Calculated properties

monoclinic CaMgSe4Sr2 (space group P2/m)
functional: r2SCAN+rVV10
average vibrational frequency of the strontium atoms: 123 cm-1
average vibrational frequency of the calcium atoms: 185 cm-1
average vibrational frequency of the magnesium atoms: 157 cm-1
average vibrational frequency of the selenium atoms: 127 cm-1

Sr2MnAlO5 (space group Ima2)
functional: r2SCAN+U
average vibrational frequency of the strontium atoms: 149 cm-1
average vibrational frequency of the manganese atoms: 266 cm-1
average vibrational frequency of the aluminum atoms: 482 cm-1
average vibrational frequency of the oxygen atoms: 410 cm-1

Y2MgZrO6 (space group P21/c)
functional: DFT-r2SCAN
average vibrational frequency of the yttrium atoms: 179 cm-1
average vibrational frequency of the magnesium atoms: 327 cm-1
average vibrational frequency of the zirconium atoms: 239 cm-1
average vibrational frequency of the oxygen atoms: 413 cm-1

monoclinic GaGeNSr2 (space group P21/m)
functional: DFT-r2SCAN
phonon band centre: 187 cm-1
TD derived from the average phonon frequency: 359 K
widest gap in the phonon density of states: 261 cm-1
E_ZPE: 34.8 meV/atom
heat capacity per unit mass at constant volume and 298 K: 0.344 J/g·K

monoclinic CFN2Y (space group P21/m)
functional: DFT-r2SCAN
average vibrational frequency of the yttrium atoms: 180 cm-1
average vibrational frequency of the carbon atoms: 880 cm-1
average vibrational frequency of the nitrogen atoms: 596 cm-1
average vibrational frequency of the fluorine atoms: 296 cm-1

tetragonal Mn9O16Zn3 (space group P-4m2)
functional: r2SCAN+U
average vibrational frequency of the zinc atoms: 181 cm-1
average vibrational frequency of the manganese atoms: 271 cm-1
average vibrational frequency of the oxygen atoms: 446 cm-1

cubic ordered Cd0.75Zn0.25Te (space group P-43m)
functional: r2SCAN+rVV10
average vibrational frequency of the cadmium atoms: 96 cm-1
average vibrational frequency of the zinc atoms: 131 cm-1
average vibrational frequency of the tellurium atoms: 110 cm-1

orthorhombic PRhZr (space group Pnma)
functional: DFT-r2SCAN
average vibrational frequency of the zirconium atoms: 182 cm-1
average vibrational frequency of the rhodium atoms: 155 cm-1
average vibrational frequency of the phosphorus atoms: 317 cm-1